tetragonal ThGeS in I4/mmm, no. 139
functional: r2SCAN
E_form: -1.6 eV atom⁻¹

tetragonal Cd2ZnTe3 in I-4m2, no. 119
functional: PBEsol
E_form: -0.4 eV atom⁻¹

triclinic K4Ni3Mn5O18 in P1, no. 1
functional: r2SCAN+U
E_form: -1.6 eV atom⁻¹

CaAl2Si2-type BaMg2As2
functional: r2SCAN
E_form: -1.2 eV atom⁻¹

Heusler ZrCu2Al in Fm-3m
functional: PBEsol
E_form: -0.4 eV atom⁻¹

hexagonal LiGaGe in P63mc, no. 186
functional: PBEsol
E_form: -0.3 eV atom⁻¹

tetragonal Ti2VC2N in I4mm, no. 107
functional: r2SCAN
E_form: -1.2 eV atom⁻¹

monoclinic Ba3SrSn3Si in Cm, no. 8
functional: PBEsol
E_form: -0.7 eV atom⁻¹